Computed values

Formula & Space group & Theory & Result \\
\hline
PdIrLaSb₂ & P4/nmm & MACE-MPA-0 (machine-learned potential) & unit cell volume 227.2 Å³; number of atoms in the cell 10 \\
CoRuAs4 & P2/m & r²SCAN & conventional cell volume (Z = 1) 96.60 Å³ \\
NbZnLaBaO₆ & P1 & MACE-MPA-0 (machine-learned potential) & unit cell volume (10 atoms) 138.1 Å³; volume per atom 13.81 Å³ \\
BaCaNi & P21/m & GGA-PBEsol & unit cell volume 197.8 Å³; number of atoms in the cell 6 \\
FeCsSiO₄ & Pmc2₁ & r²SCAN & volume of the conventional unit cell (28 atoms) 478.8 Å³ \\
Co2Ni4Cu3Pt & C2 & EAM (force field) & unit-cell volume 227.0 Å³; number of formula units Z 2 \\
CaY3Pt2 & Pmc21 & r2SCAN+rVV10 & cell volume 300.7 Å³; number of formula units Z 2 \\
CuCo & Cmmm & GGA-PBEsol & conventional cell volume 43.80 Å³; number of formula units Z 2 \\
paralaurionite (PbOHCl) & - & vdW-DF-cx & volume of the conventional unit cell 276.3 Å³; number of formula units Z 4 \\
Nb₂TiHfN₄ & P2/m & GGA-PBEsol & unit cell volume 83.94 Å³; number of atoms in the cell 8; volume per atom 10.49 Å³ \\
Ca2In2O5 & I-42m & r²SCAN & unit-cell volume 264.1 Å³; number of formula units Z 2 \\
Hf3TaTi2N6 & C2/m & PET-OMAD-S (machine-learned potential) & cell volume 254.0 Å³; number of formula units Z 2 \\
PbLi₈O₆ & R3̄ & r²SCAN & unit cell volume (hexagonal axes, 45 atoms) 412.2 Å³ \\
BiSn₂Au₆Sb₃ & Amm2 & GGA-PBEsol & unit cell volume 552.7 Å³; number of formula units Z 2 \\
Al₇La₂ & P3̄m1 & r²SCAN & conventional cell volume (9 atoms) 190.7 Å³; volume per atom 21.19 Å³ \\
MgBa₄O₅ & I4/m & r2SCAN+U & unit-cell volume 375.6 Å³; number of formula units Z 2; volume per atom 18.78 Å³ \\